| Compound | Space group | System | Method | Remark | Result |
|---|---|---|---|---|---|
| La2Ag3GaAl4 | P-4m2, No. 115 | neutral antisite Al on the La sublattice, supercell size: 30 atoms | r2SCAN meta-GGA | - | electronic density of states near the Fermi level (within about 0.4 eV) 0.415 states/eV per atom |
| Pt5S5Se3Te2 | P3m1, No. 156 | neutral antisite Pt on the Se sublattice (site 2 of 3), supercell size: 45 atoms | r2SCAN+D3(BJ)-ATM | - | electronic density of states near the Fermi level (within about 0.4 eV) 0.256 states/eV per atom |
| Sc4Ir2CoNi | R-3m | 1 + 1 superlattice | HSE06 hybrid DFT | - | electronic density of states near the Fermi level (within about 0.4 eV) 0.450 states/eV per atom |
| Fe7Mo6 μ phase | - | - | HSE06 hybrid DFT | - | electronic density of states near the Fermi level (within about 0.4 eV) 0.555 states/eV per atom; spin polarization near EF 0.70 %; maximum local spin moment 3.192 μ_B |
| Pd8Au3 | C2/m | Pt substituting for Au (next to 12 Pd), 1 in 9 | DFT (PBEsol) | - | electronic density of states near the Fermi level (within about 0.4 eV) 1.455 states/eV per atom |
| MoVS3Se | - | I substituting for S (site 2 of 3) in a sheet, 5.56% I | HSE06 hybrid DFT | - | electronic density of states near the Fermi level (within about 0.4 eV) 0.256 states/eV per atom |
| Sr3Ag2Zn2P4 | P-3m1, No. 164 | - | DFT (PBEsol) | - | electronic density of states near the Fermi level (within about 0.4 eV) 0.128 states/eV per atom |
| Ir2HgO6 | P-31m | neutral O interstitial, 27-atom cell | DFT (PBEsol) | - | electronic density of states near the Fermi level (within about 0.4 eV) 0.693 states/eV per atom; spin polarization near EF -0.27 %; net spin magnetic moment per cell 0.522 μ_B; maximum local spin moment 0.131 μ_B |
| Cr6PdPtN2 | Fm-3m, No. 225 | - | DFT (PBEsol) | - | electronic density of states near the Fermi level (within about 0.4 eV) 1.267 states/eV per atom; VRH shear modulus G 163.7 GPa; aggregate Young's modulus Y (VRH) 414.7 GPa; maximum zone-centre phonon frequency ω_max of the modelled cell 681.8 cm⁻¹; Poisson's ratio from the Hill-averaged bulk and shear moduli 0.267; polycrystalline longitudinal sound velocity 7.243 km s⁻¹ |
| WAs2 | C2/m, No. 12 | - | HSE06 hybrid DFT | - | electronic density of states near the Fermi level (within about 0.4 eV) 0.259 states/eV per atom |
| Zn2SbNi3O8 | R-3m, No. 166 | In incorporated on the Zn sublattice, 1 out of 4 | HSE06 hybrid DFT | not the ground state | electronic density of states near the Fermi level (within about 0.4 eV) 0.131 states/eV per atom; spin polarization near EF 99.92 %; net spin magnetic moment per cell 11 μ_B; maximum local spin moment 1.669 μ_B |
| Cu6ZnO8 | Fm-3m | -1.5% uniaxial strain along [111] | OFR2 | - | electronic density of states near the Fermi level (within about 0.4 eV) 0.463 states/eV per atom |